DFT results

Ta2W3S10 (space group Cm) by r²SCAN+D3(BJ) → unit-cell volume 552.0 Å³, number of atoms in the cell 30
Cu4SeSO10 (space group Cm) by MACE-MPA-0 (machine-learned potential) → unit-cell volume 414.6 Å³, number of formula units Z 2, volume per atom 12.96 Å³
Ga4HgP4Se (space group R3m) by HSE06 → unit-cell volume (hexagonal axes, Z = 3) 654.9 Å³
TiRhCu2Al8 (space group P422) by PBEsol → unit-cell volume (Z = 1) 185.5 Å³
AlNaKCsH6 (space group F-43m) by PET-OMat-S (machine-learned potential) → unit-cell volume 595.8 Å³, number of formula units Z 4
TaLaCa2O6 (space group Pc) by r²SCANh → unit-cell volume 271.6 Å³, number of formula units Z 2, volume per atom 13.58 Å³
Ga3InAs4 (space group Amm2) by GFN1-xTB (tight binding) → unit-cell volume 411.4 Å³, number of formula units Z 2
rhombohedral LaGaO3 (space group R-3c) by SevenNet-0 (machine-learned potential) → unit-cell volume (hexagonal axes) 364.7 Å³, number of atoms in the cell 30, volume per atom 12.16 Å³
Sr5Bi2Te2 (space group Cmcm) by r²SCAN+rVV10 → unit-cell volume (Z = 4) 1450 Å³
SnBeCu2Te4 (space group I-4) by r²SCANh → unit-cell volume (16 atoms) 431.7 Å³
SnHfMg2N4 (space group I-4) by r²SCAN+rVV10 → unit-cell volume (Z = 2) 222.1 Å³
Ba3ZnRu2O9 (space group P63/mmc) by r2SCAN → unit-cell volume (30 atoms) 410.4 Å³
AgLa (space group Pm-3m) by PET-OMat-S (machine-learned potential) → unit-cell volume (2 atoms) 56.38 Å³
bcc Fe by PBEsol → unit-cell volume 21.84 Å³, number of atoms in the cell 2
ordered BaSrHf0.5Ti0.5S4 (space group Amm2) by MACE-MPA-0 (machine-learned potential) → unit-cell volume 723.7 Å³, number of atoms in the cell 28, volume per atom 25.85 Å³
ordered Sr5N2Se0.5S1.5 (space group P1) by r2SCAN → unit-cell volume 459.1 Å³, number of atoms in the cell 18
Ni4Ca3As4 (space group I-43m) by PBE → unit-cell volume (Z = 2) 399.5 Å³, volume per atom 18.16 Å³
Al2AsBi (space group P3m1) by PBE → unit-cell volume 112.8 Å³, number of atoms in the cell 4, volume per atom 28.21 Å³
Ga2Mg3Ca (space group Immm) by r2SCAN → unit-cell volume 539.5 Å³, number of formula units Z 4
ordered HgS0.5Se0.5 (space group P3m1) by PBEsol → unit-cell volume 435.9 Å³, number of atoms in the cell 16
Ba2Al2O5 (space group P4/mmm) by PBEsol → unit-cell volume (Z = 1) 119.9 Å³, volume per atom 13.32 Å³
rock-salt HfN (space group Fm-3m) by PBEsol → unit-cell volume 91.22 Å³, number of atoms in the cell 8
Mo2Ru2Nb3 (space group R-3m) by SG4 → unit-cell volume (hexagonal axes, Z = 3) 327.3 Å³, volume per atom 15.58 Å³
SrLiSb (space group P-6m2) by PBEsol → unit-cell volume 83.42 Å³, number of formula units Z 1
Hg3NCl3 (space group Pm) by SOGGA (remark: doubtful) → unit-cell volume 169.6 Å³, number of formula units Z 1
CdAuCe (space group P-62m) by r2SCAN → unit-cell volume (9 atoms) 221.1 Å³
ZrSeH2 (space group R3m) by AM05 → unit-cell volume (hexagonal axes, Z = 3) 143.5 Å³
BiGd2O2 (space group I4/mmm) by r²SCAN+rVV10 → unit-cell volume 205.1 Å³, number of formula units Z 2, volume per atom 20.51 Å³
Ir4WTi5 (space group P4/mmm) by MACE-MPA-0 (machine-learned potential) → unit-cell volume 151.9 Å³, number of formula units Z 1
K2MgC2O6 (space group R-3m) by PBE → unit-cell volume (hexagonal axes) 418.8 Å³, number of formula units Z 3
CoPd2Be15 (space group P3m1) by r2SCAN → unit-cell volume (18 atoms) 154.3 Å³
NiMnNdGe2 (space group P4/nmm) by r2SCAN → unit-cell volume (10 atoms) 178.4 Å³, volume per atom 17.84 Å³